Simulation summary

Crystal, Symmetry, Functional, Remark, Result
HfB2O5, #144, r2SCAN meta-GGA, -, unit cell volume (24 atoms) 201.4 Å³; volume per atom 8.390 Å³
TiWO5, #38, DFT (PBEsol), -, unit cell volume 181.1 Å³; number of atoms in the cell 14; volume per atom 12.94 Å³
CuAgSbO3, #7, r2SCAN meta-GGA, -, unit cell volume (24 atoms) 323.0 Å³
Mg2ZnO3, #63, PET-OMat-S (machine-learned potential), -, unit cell volume (Z = 4) 235.9 Å³
K4ZnP2, #166, r2SCAN+rVV10, -, "unit cell volume (hexagonal axes, Z = 3) 703.1 Å³"
In4GaSb3As2, #160, N12, -, unit cell volume (hexagonal axes) 925.6 Å³; number of atoms in the cell 30; volume per atom 30.85 Å³
RbMgSbI6, P312, BEEF-vdW, -, unit cell volume (9 atoms) 430.0 Å³
zincblende GeSi, -, HSEsol, -, unit cell volume 167.7 Å³; number of formula units Z 4
LaTh3N4, Cmmm, r2SCAN+rVV10, -, unit cell volume (Z = 2) 278.7 Å³; volume per atom 17.42 Å³
TaNb2N3, #123, PET-OMAD-S (machine-learned potential), -, unit cell volume 74.88 Å³; number of atoms in the cell 6; volume per atom 12.48 Å³
3R-MoSe2, R3m, GFN1-xTB (tight binding), doubtful: it relaxed to a cell whose proportions differ from the given one's by over 8%, "unit cell volume (hexagonal axes, Z = 3) 181.6 Å³; volume per atom 20.17 Å³"
ZrCo6Sn6, #191, r2SCAN meta-GGA, -, unit cell volume 212.0 Å³; number of atoms in the cell 13
IrSn2, #225, OFR2, -, unit cell volume 255.4 Å³; number of formula units Z 4; volume per atom 21.28 Å³
Al3NPAs, #156, PET-OMAD-S (machine-learned potential), -, unit cell volume 105.2 Å³; number of atoms in the cell 6
LiOH, #129, PET-MAD-S 1.6+D3(BJ) (machine-learned potential), -, unit cell volume 49.48 Å³; number of atoms in the cell 6; volume per atom 8.247 Å³
TlScZr3Ti4O16, #1, r2SCANh, -, unit cell volume (25 atoms) 409.5 Å³; volume per atom 16.38 Å³